LiRhO2 (Fd-3m), holes
functional: r2SCAN + spin-orbit coupling
remark: The undoped crystal's own electrons and holes change the coefficient by 10 μV/K or more up to 10¹⁸ per cm³ at 900 K, and the second set's often at heavier doping and lower temperature too. Those values hang on the gap, and on giving electrons and holes the same relaxation time. r2SCAN usually makes a gap too narrow. HSE06 gives these bands a gap of 3.38 eV; The holes are so heavy that they may hop rather than move in bands, which the calculation assumes
(S²σ/τ)_max at T = 300 K: 13 ×10¹⁰ W/(m K² s)
(S²σ/τ)_max at T = 600 K: 14 ×10¹⁰ W/(m K² s)
(S²σ/τ)_max at T = 900 K: 13 ×10¹⁰ W/(m K² s)

Fe2As2O7 (C2/m, no. 12)
functional: r2SCAN
remark: doubtful: it relaxed to a cell whose proportions differ from the given one's by over 8%; without LO-TO splitting
highest-frequency Γ mode without LO–TO splitting: 965 cm⁻¹